Simulation summary

Ho5In3 (I4/mcm) by DFT (r2SCAN) => conventional cell volume 879.7 Å³, number of formula units Z 4
TiSi2C3 (I-4m2) by DFT (PBEsol) => cell volume V (12 atoms) 134.3 Å³
VMoAs2 (P-3m1) by PET-OMat-S (machine-learned potential) => cell volume V 63.12 Å³, number of atoms in the cell 4
half-Heusler HoNiBi by DFT (r2SCAN) => cell volume (Z = 4) 270.7 Å³
ScGa2AlN4 (Ama2) by MACE-MPA-0 (machine-learned potential) => volume of the conventional unit cell 384.3 Å³, number of formula units Z 4
Ga2PAs (R3m) by PET-OMAD-S (machine-learned potential) => volume of the conventional unit cell (hexagonal axes) 512.8 Å³, number of atoms in the cell 24
CaMg2P2 (P-3m1) by DFT (r2SCAN) => unit cell volume 107.6 Å³, number of atoms in the cell 5
lanthanum oxytelluride (P-3m1) by DFT (PBE) => cell volume 113.8 Å³, number of atoms in the cell 5
MgZr3Ir2NiIn2 (Amm2) by DFT (r2SCAN) => cell volume (Z = 2) 330.4 Å³
Sc3C4 (P4/mmm) by DFT (r2SCAN) => cell volume V (Z = 1) 84.42 Å³
BaFeNiAs2 (I-4m2) by DFT (r2SCAN) => unit cell volume (Z = 2) 205.9 Å³
BaFe2TiO6 (Cm) by r2SCAN+U => volume of the conventional unit cell (160 atoms) 1902 Å³, volume per atom 11.89 Å³